With r²SCAN+rVV10, we obtain for TlHg2AlCl4 [P1] a mean Tl Bader volume of 30.7 Å3, a mean Hg Bader volume of 34.2 Å3, a mean Al Bader volume of 4.5 Å3 and a mean Cl Bader volume of 30.9 Å3.
Calculations on Ag3(AsO4)2 [P21/c] with r²SCAN yield a mean Ag Bader volume of 16.7 Å3, a mean As Bader volume of 7.8 Å3 and a mean O Bader volume of 13.8 Å3.
With r²SCAN, we obtain for LiBC2O4F2 [Cmcm] a mean Li Bader volume of 3.1 Å3, a mean B Bader volume of 1.1 Å3, a mean C Bader volume of 5.2 Å3, a mean O Bader volume of 16.3 Å3 and a mean F Bader volume of 15.2 Å3.
With r²SCAN+rVV10, we obtain for the cesium yttrium protactinium selenide Cs₂YPaSe₄ [P2/m] a mean Cs Bader volume of 36.9 Å3, a mean Y Bader volume of 15.8 Å3, a mean Pa Bader volume of 23.1 Å3 and a mean Se Bader volume of 36.7 Å3.
With r²SCAN, we obtain for the barium copper germanide BaCu₄Ge₂ [Cmmm] a mean Ba Bader volume of 26.6 Å3, a mean Cu Bader volume of 14.3 Å3 and a mean Ge Bader volume of 23.0 Å3.
With r²SCAN, we obtain for intermetallic Y₃Rh₇Pt₂ [R3̄m] a mean Y Bader volume of 14.6 Å3, a mean Rh Bader volume of 18.1 Å3 and a mean Pt Bader volume of 18.9 Å3.
Calculations on intermetallic Nd₅CuBi₃ [P6₃/mcm] with r²SCAN+rVV10 yield a mean Nd Bader volume of 23.4 Å3, a mean Cu Bader volume of 23.1 Å3 and a mean Bi Bader volume of 39.7 Å3.
Calculations on intermetallic Sc₆NiRh [I4/mmm] with r²SCAN yield a mean Sc Bader volume of 18.3 Å3, a mean Ni Bader volume of 25.2 Å3 and a mean Rh Bader volume of 30.4 Å3.
Calculations on C16H14BrCuN2O [P-1] with r²SCAN+rVV10 yield a mean N Bader volume of 11.6 Å3, a mean H Bader volume of 6.7 Å3, a mean Cu Bader volume of 14.7 Å3, a mean C Bader volume of 10.0 Å3, a mean O Bader volume of 16.4 Å3 and a mean Br Bader volume of 37.4 Å3.
With r²SCAN, we obtain for Ba2GeSi [Amm2] a mean Ba Bader volume of 31.0 Å3, a mean Ge Bader volume of 34.1 Å3 and a mean Si Bader volume of 33.4 Å3.
Calculations on Hf₄AsTe₅ [C2/m] with r²SCAN+rVV10 yield a mean Hf Bader volume of 14.9 Å3, a mean As Bader volume of 25.7 Å3 and a mean Te Bader volume of 36.0 Å3.
With r²SCAN, we obtain for intermetallic Ca₄Ga₃Sn [Pmm2] a mean Ca Bader volume of 16.3 Å3, a mean Ga Bader volume of 36.9 Å3 and a mean Sn Bader volume of 43.5 Å3.
Calculations on Y5ScIn6 [Immm] with r²SCAN yield a mean Y Bader volume of 18.5 Å3, a mean Sc Bader volume of 14.3 Å3 and a mean In Bader volume of 33.8 Å3.
With r²SCAN+rVV10, we obtain for Rb3GdP2S8 [P21] a mean Rb Bader volume of 27.6 Å3, a mean Gd Bader volume of 16.7 Å3, a mean P Bader volume of 9.8 Å3 and a mean S Bader volume of 31.0 Å3.
With r²SCAN, we obtain for the calcium aluminum germanide Ca₃Al₂Ge₄ [C2/m] a mean Ca Bader volume of 14.7 Å3, a mean Al Bader volume of 9.9 Å3 and a mean Ge Bader volume of 33.9 Å3.
Calculations on Mo2Mn5SiB2 [P4/mbm] with r²SCAN yield a mean Mo Bader volume of 14.3 Å3, a mean Mn Bader volume of 10.3 Å3, a mean Si Bader volume of 14.4 Å3 and a mean B Bader volume of 9.1 Å3.
With r²SCAN, we obtain for intermetallic AuIn₂Ga₂ [P4/mbm] a mean Au Bader volume of 25.4 Å3, a mean In Bader volume of 23.4 Å3 and a mean Ga Bader volume of 17.2 Å3.
With r²SCAN, we obtain for intermetallic Y₂PdAu₃ [Pmm2] a mean Y Bader volume of 15.3 Å3, a mean Pd Bader volume of 22.4 Å3 and a mean Au Bader volume of 25.7 Å3.
Calculations on intermetallic NiAu₂ [I4/mmm] with r²SCAN yield a mean Ni Bader volume of 10.6 Å3 and a mean Au Bader volume of 17.7 Å3.
With r²SCAN+rVV10, we obtain for InIrF6 [C2/m] a mean In Bader volume of 11.4 Å3, a mean Ir Bader volume of 14.0 Å3 and a mean F Bader volume of 13.2 Å3.
Calculations on La2PtAg3 [Pmm2] with r²SCAN yield a mean La Bader volume of 22.7 Å3, a mean Pt Bader volume of 26.8 Å3 and a mean Ag Bader volume of 24.5 Å3.
Calculations on C₇H₅FeNO₅ [P2₁/c] with r²SCAN+rVV10 yield a mean N Bader volume of 12.5 Å3, a mean H Bader volume of 4.4 Å3, a mean Fe Bader volume of 9.0 Å3, a mean C Bader volume of 8.6 Å3 and a mean O Bader volume of 15.5 Å3.
Calculations on intermetallic WMnPt₄ [P4/mmm] with r²SCAN yield a mean W Bader volume of 12.8 Å3, a mean Mn Bader volume of 9.9 Å3 and a mean Pt Bader volume of 16.9 Å3.
With r²SCAN+U, we obtain for h-MnScO₃ a mean Mn Bader volume of 8.7 Å3, a mean Sc Bader volume of 8.4 Å3 and a mean O Bader volume of 12.6 Å3.
With r²SCAN+rVV10, we obtain for RaPb2(CO3)2F2 [R-3m] a mean Ra Bader volume of 26.3 Å3, a mean Pb Bader volume of 19.9 Å3, a mean C Bader volume of 3.0 Å3, a mean O Bader volume of 13.3 Å3 and a mean F Bader volume of 15.1 Å3.
With r²SCAN, we obtain for intermetallic FrAu [Cmcm] a mean Fr Bader volume of 44.4 Å3 and a mean Au Bader volume of 38.5 Å3.
Calculations on ordered Hf₀.₃Zr₀.₇ [Immm] with r²SCAN yield a mean Hf Bader volume of 27.0 Å3 and a mean Zr Bader volume of 21.3 Å3.
Calculations on Mn5Sb4 [P-6m2] with r²SCAN yield a mean Mn Bader volume of 13.7 Å3 and a mean Sb Bader volume of 29.4 Å3.
Calculations on Ta6Rh5Ir [Immm] with r²SCAN yield a mean Ta Bader volume of 13.6 Å3, a mean Rh Bader volume of 17.3 Å3 and a mean Ir Bader volume of 19.6 Å3.
With r²SCAN, we obtain for the zirconium iron boride Zr₂Fe₅B₄ [Fmmm] a mean Zr Bader volume of 13.2 Å3, a mean Fe Bader volume of 11.3 Å3 and a mean B Bader volume of 9.6 Å3.
Calculations on Cd3ZnTe4 [I-42m] with r²SCAN+rVV10 yield a mean Cd Bader volume of 24.4 Å3, a mean Zn Bader volume of 17.1 Å3 and a mean Te Bader volume of 43.1 Å3.
Calculations on C₁₄H₁₂ClNO₂ [P1̄] with r²SCAN+rVV10 yield a mean C Bader volume of 9.8 Å3, a mean H Bader volume of 5.8 Å3, a mean O Bader volume of 16.0 Å3, a mean N Bader volume of 13.6 Å3 and a mean Cl Bader volume of 29.2 Å3.